Computed values

Au1 Cu2 Ga1 Se4 (space group I-42m, tetragonal) was studied in r2SCAN, where its average Bader charge of Cu equals 0.49 e, its average Bader charge of Au equals 0.09 e, its average Bader charge of Ga equals 1.03 e and its average Bader charge of Se equals -0.52 e.